DFT results

At the r2SCAN+rVV10 level, monoclinic YSrBa2S4 in P2/m, #10 shows an elastic modulus c44 of 50.7 GPa, an elastic modulus c55 of 48.5 GPa, an elastic modulus c66 of 36.6 GPa, an elastic modulus c15 of -16.5 GPa, an elastic modulus c25 of 18.1 GPa and an elastic modulus c35 of -0.9 GPa.
According to r2SCAN+U, tetragonal VAmSrO4 in I4mm, #107 has an ε_2^inter(3 eV) of 0.65 and an ε_2^inter(5 eV) of 2.2.
According to DFT (r2SCAN), rhombohedral Rb2AlI6O18 in R-3, #148 has a mean Bader charge on rubidium atoms of 0.90 e, a mean Bader charge on aluminum atoms of 2.61 e, a mean Bader charge on iodine atoms of 2.74 e and a mean Bader charge on oxygen atoms of -1.16 e.
According to DFT (r2SCAN), orthorhombic Rh2ScGe in Cmcm, #63 has an occupation n_3d per Sc atom of 1.8, a centre of gravity of the occupied Sc 3d states with respect to the Fermi energy of -2.38 eV, an occupation n_4d per Rh atom of 8.4, a centre of gravity of the occupied Rh 4d states with respect to the Fermi energy of -2.65 eV, an occupation n_4s per Ge atom of 1.4 and a centre of gravity of the occupied Ge 4s states with respect to the Fermi energy of -9.45 eV.
According to DFT (r2SCAN), orthorhombic Au5AgSc6 in Cmmm, #65 has a main component V_zz of the EFG tensor at Ag of 2.50 ×10²¹ V/m² and an asymmetry parameter η of the Ag EFG tensor of 0.53.
At the vdW-DF-cx level, FeAl2O4 in Fd-3m shows a c33 of 246 GPa, a c44 of 105 GPa and a c66 of 105 GPa. When FeAl2O4 (Fd-3m) is measured, the C44 is 133.5 GPa (hercynite, spinel, single crystal, 298 K).
At the r2SCAN+D3(BJ) level, orthorhombic Se in Cmcm, #63 shows a crystal density of 4.488 g/cm^3, an average nearest-neighbour interatomic distance of 2.160 Å, a lattice parameter a of 10.03 Å, a b of 5.562 Å, a unit-cell parameter c of 4.189 Å and a mean first-shell distance at the Se site of 2.160 Å. When Se (metallic, P3121) is measured, the density is 4.79 g/cm³ (298 K).
At the r2SCAN+rVV10 level, monoclinic ThCu2Ba2Se5 in C2/m, #12 shows an effective mass of holes in the b direction of 0.62 m_e, a m* of holes at 6° from the a-axis of 1.2 m_e and an effective mass of holes at 6° to the ab-plane normal of 3.2 m_e.
At the DFT (r2SCAN) level, Sr2In7Ga in P-4m2 shows an unscreened Drude ħω_p of 3.78 eV, a lowest principal unscreened plasma frequency of 2.29 eV, a lowest plasmon energy of 11.04 eV, a plasmonic quality factor −ε_1/ε_2 at 633 nm of 0.00, a fraction of incident sunlight absorbed by an opaque specimen of 36 % and a T_vis of a 10 nm film of 16 %.
According to DFT (r2SCAN), hexagonal SnTa2B in P63/mmc, #194 has a total DOS at the Fermi energy calculated with SOC of 0.55 per eV per atom.
According to DFT (r2SCAN), orthorhombic Pd6Ca5P6 in Pmma, #51 has an elastic modulus c11 of 122 GPa, an elastic modulus c12 of 52.0 GPa, an elastic modulus c13 of 54.7 GPa, an elastic modulus c22 of 187 GPa, an elastic modulus c23 of 99.4 GPa and an elastic modulus c33 of 197 GPa.
At the DFT (r2SCAN) level, orthorhombic GaNiLu in Pnma, #62 shows a main component V_zz of the EFG tensor at Lu of 6.73 ×10²¹ V/m², an asymmetry parameter η of the Lu EFG tensor of 0.90, a magnitude of the Lu quadrupole coupling constant of 568 MHz, a highest NQR transition frequency for Lu of 111 MHz, a main component V_zz of the EFG tensor at Ni of 3.74 ×10²¹ V/m² and an asymmetry parameter η of the Ni EFG tensor of 0.55.
According to DFT (r2SCAN), rhombohedral SnBi2CaO6 in R3, #146 has a max. thickness-shear k² of 63.8 %, a max. e31,f (clamped film) of 6.72 C m⁻² and a (e_31,f²/ε)_max of 72.6 GPa.
According to r2SCAN+rVV10, trigonal Bi2Mg2La in P-3m1, #164 has a calculated electronic band gap E_g with SOC included of 0.00 eV.
According to DFT (r2SCAN), tetragonal Ga2NbV2 in P4/mbm, #127 (-1.6% uniaxial strain along [110]) has a ⟨ε_⊥⟩ of 0.472 %.
At the DFT (r2SCAN) level, triclinic BiK3O4 in P-1, #2 (at 300 K) shows a frequency ω at which the normalized cumulative κ_L reaches 50% of 35 cm⁻¹ and a frequency ω at which the normalized cumulative κ_L reaches 90% of 144 cm⁻¹.